First-principles data

Np2O2Cl4F [Cmmm] by r2SCAN meta-GGA => unit cell volume (Z = 2) 424.1 Å³
PdPt3 [P6_3/mmc] by r2SCAN+SOC => volume of the conventional unit cell (Z = 2) 122.1 Å³
Pt2MgBaSi [I-4m2] by r2SCAN meta-GGA => conventional cell volume (Z = 2) 211.2 Å³
Ti3Ge [Cmcm] by r2SCAN meta-GGA => unit cell volume (16 atoms) 256.5 Å³
ZrWSi2 [P2_1/m] by r2SCAN meta-GGA => unit cell volume 126.4 Å³, number of formula units Z 2
SnCu2 [Fm-3m] by HSE06 hybrid DFT => unit cell volume (12 atoms) 221.4 Å³
Sb2Se3 [P-3m1] by rev-vdW-DF2 => volume of the unit cell 143.1 Å³, number of atoms in the cell 5
PbSn2Ni3 [R32] by r2SCAN meta-GGA => unit cell volume (hexagonal axes, 36 atoms) 632.1 Å³, volume per atom 17.56 Å³
Zn8CuZr3 [R3m] by r2SCAN meta-GGA => conventional cell volume (hexagonal axes, Z = 3) 569.5 Å³, volume per atom 15.82 Å³
Ni3Co2Si10 [Immm] by SevenNet-l3i5 (machine-learned potential) => cell volume V (30 atoms) 390.8 Å³
MgSrO2 [P4/nmm] by DFT (PBEsol) => unit cell volume (Z = 2) 108.9 Å³
Pt2TlSe3 [P-3m1] by r2SCAN+rVV10 => unit-cell volume (Z = 2) 276.2 Å³